Within r²SCAN+rVV10, AgMgScCl₆ [#149] is found to have a mass per unit volume of 3.05 g cm⁻³, an E_hull (compound itself excluded from the hull) of 17 meV atom⁻¹ and an E_coh of 3.87 eV/atom. VMo₂N₃ [#156] was studied in DFT-r2SCAN, where its mass per unit volume equals 8.28 g cm⁻³, its E_coh equals 5.83 eV/atom and its density of states at the Fermi level equals 0.33 per eV per atom. ZrGeSb [#129] was studied in DFT-PBEsol, where its mass per unit volume equals 7.687 g cm⁻³, its mean distance to the closest neighbouring atom equals 2.826 Å, its unit-cell parameter a equals 3.788 Å, its unit cell dimension c equals 8.597 Å and its average Zr-site bond length (9 nearest neighbors) equals 2.922 Å. Mn₂AsF [#187] was studied in DFT-r2SCAN, where its mass per unit volume equals 5.06 g cm⁻³, its E_coh equals 3.48 eV/atom and its density of states at the Fermi level equals 0.09 per eV per atom. MoNiP₈ [#163] was studied in DFT-r2SCAN, where its mass per unit volume equals 4.53 g cm⁻³, its E_hull (compound itself excluded from the hull) equals 17 meV atom⁻¹, its E_coh equals 4.05 eV/atom and its density of states at the Fermi level equals 0.14 per eV per atom. Pt₅Bi [#12] was studied in r²SCAN+rVV10, where its mass per unit volume equals 19.32 g cm⁻³, its E_coh equals 5.51 eV/atom and its density of states at the Fermi level equals 0.812 per eV per atom. In experiments on FeOCl (Pmmn), the density is 3.606 g/cm³ (single crystal, X-ray density). Within r²SCAN+U, iron(III) oxychloride [#109] is found to have a mass per unit volume of 3.69 g cm⁻³. cesium manganate(VI) [#2] was studied in r²SCAN+U, where its mass per unit volume equals 4.26 g cm⁻³ and its E_hull (compound itself excluded from the hull) equals 30 meV atom⁻¹. ThPtBiH [#216] was studied in r²SCAN+rVV10, where its mass per unit volume equals 13.31 g cm⁻³, its E_hull (compound itself excluded from the hull) equals 190 meV atom⁻¹, its E_coh equals 5.01 eV/atom and its density of states at the Fermi level equals 0.05 per eV per atom. Within DFT-r2SCAN, MnNi₂Cu [#123] is found to have a mass per unit volume of 8.56 g cm⁻³, an E_coh of 4.24 eV/atom and a density of states at the Fermi level of 0.717 per eV per atom. Measurements on KVO3 (orthorhombic, Pbcm) find a density of 2.848 g/cm³ (calculated from measured cell, X-ray density). Within r²SCAN+U, KVO3 [Cmcm] is found to have a mass per unit volume of 2.61 g cm⁻³ and an E_hull (compound itself excluded from the hull) of 10 meV atom⁻¹. CsTl₂TaTe₄ [#121] was studied in r²SCAN+rVV10, where its mass per unit volume equals 6.57 g cm⁻³, its E_hull (compound itself excluded from the hull) equals 16 meV atom⁻¹ and its E_coh equals 3.56 eV/atom. olivine-type Mg₂SiS₄ was studied in DFT-r2SCAN, where its mass per unit volume equals 2.43 g cm⁻³, its E_hull (compound itself excluded from the hull) equals -44 meV atom⁻¹ and its E_coh equals 4.17 eV/atom. Tl3VO4 [R3m] (no spin) was studied in DFT-r2SCAN, where its mass per unit volume equals 7.76 g cm⁻³ and its E_coh equals 4.43 eV/atom. Within r²SCAN+rVV10, CsLiWS4 [I-4] is found to have a mass per unit volume of 3.45 g cm⁻³, an E_hull (compound itself excluded from the hull) of 101 meV atom⁻¹ and an E_coh of 4.33 eV/atom. ScNi₂Ge₂Si [#139] was studied in DFT-r2SCAN, where its mass per unit volume equals 6.19 g cm⁻³, its E_hull (compound itself excluded from the hull) equals 45 meV atom⁻¹, its E_coh equals 4.86 eV/atom and its density of states at the Fermi level equals 0.46 per eV per atom. Experiment gives LuSi (Cmcm) a density of 8.461 g/cm³ (X-ray). LuSi [Cmcm] was studied in DFT-r2SCAN, where its mass per unit volume equals 8.50 g cm⁻³, its E_hull (compound itself excluded from the hull) equals -80 meV atom⁻¹, its E_coh equals 5.35 eV/atom and its density of states at the Fermi level equals 0.42 per eV per atom. KAg2LaTe4 [I4mm] was studied in r²SCAN+rVV10, where its mass per unit volume equals 6.41 g cm⁻³, its E_hull (compound itself excluded from the hull) equals 44 meV atom⁻¹, its E_coh equals 3.57 eV/atom and its density of states at the Fermi level equals 0.14 per eV per atom. Experimentally, CoAl (Pm-3m) has a density of 6.07 g/cm³ (pycnometric). CsCl-type cobalt monoaluminide was studied in DFT-r2SCAN, where its mass per unit volume equals 6.28 g cm⁻³. LiBC3 [Pmma] was studied in DFT-r2SCAN, where its mass per unit volume equals 2.07 g cm⁻³, its E_hull (compound itself excluded from the hull) equals 44 meV atom⁻¹, its E_coh equals 6.35 eV/atom and its density of states at the Fermi level equals 0.031 per eV per atom. Within DFT-r2SCAN, LaNiSi [#109] is found to have a mass per unit volume of 6.11 g cm⁻³, an E_coh of 5.15 eV/atom and a density of states at the Fermi level of 0.81 per eV per atom. Within r²SCAN+U, LiCr₂O₄ [#74] is found to have a mass per unit volume of 4.31 g cm⁻³. Within DFT-r2SCAN, SrYAl₆ [#129] is found to have a mass per unit volume of 3.23 g cm⁻³, an E_hull (compound itself excluded from the hull) of 60 meV atom⁻¹, an E_coh of 3.75 eV/atom and a density of states at the Fermi level of 0.44 per eV per atom. Within DFT-r2SCAN, Re₅Os₃Pd₄ [#160] is found to have a mass per unit volume of 18.32 g cm⁻³, an E_hull (compound itself excluded from the hull) of 10 meV atom⁻¹ and a density of states at the Fermi level of 0.81 per eV per atom. CdZn₂O₃ [#157] was studied in DFT-PBEsol, where its mass per unit volume equals 6.100 g cm⁻³, its mean distance to the closest neighbouring atom equals 2.000 Å, its unit-cell parameter a equals 5.801 Å, its unit cell dimension c equals 5.441 Å and its average distance between Cd and its 4 nearest neighbours equals 2.175 Å. Within r²SCAN+rVV10, CsNiCrI₆ [#216] is found to have a mass per unit volume of 4.90 g cm⁻³, an E_hull (compound itself excluded from the hull) of 246 meV atom⁻¹, an E_coh of 2.58 eV/atom and a density of states at the Fermi level of 0.35 per eV per atom. Measurements on AgBiTe2 (room-temperature phase, hexagonal) find a density of 8.3 g/cm³ (298 K, not thermodynamically stable, X-ray). Within r²SCAN+rVV10, silver bismuth ditelluride [#166] is found to have a mass per unit volume of 8.15 g cm⁻³, an E_hull (compound itself excluded from the hull) of 12 meV atom⁻¹, an E_coh of 2.84 eV/atom and a density of states at the Fermi level of 0.03 per eV per atom. Within r²SCAN+rVV10, NaGeBr3 [R3c] is found to have a mass per unit volume of 3.58 g cm⁻³, an E_hull (compound itself excluded from the hull) of 21 meV atom⁻¹ and an E_coh of 2.97 eV/atom. NaTl₂BiF₆ [#225] was studied in DFT-r2SCAN, where its mass per unit volume equals 6.99 g cm⁻³, its E_hull (compound itself excluded from the hull) equals 38 meV atom⁻¹ and its E_coh equals 3.65 eV/atom. Within r²SCAN+rVV10, PbHg₃Br₅ [#139] is found to have a mass per unit volume of 7.31 g cm⁻³, an E_hull (compound itself excluded from the hull) of 46 meV atom⁻¹ and an E_coh of 2.05 eV/atom. Within DFT-r2SCAN, Sc₂TiVC₄ [#59] is found to have a mass per unit volume of 4.49 g cm⁻³, an E_hull (compound itself excluded from the hull) of 24 meV atom⁻¹, an E_coh of 6.68 eV/atom and a density of states at the Fermi level of 0.23 per eV per atom. In the lab, CdCrO4 (Cmcm) shows a density of 4.5 g/cm³ (orthorhombic, 298 K). CdCrO4 [Cmcm] was studied in r²SCAN+U, where its mass per unit volume equals 4.41 g cm⁻³ and its E_hull (compound itself excluded from the hull) equals -130 meV atom⁻¹.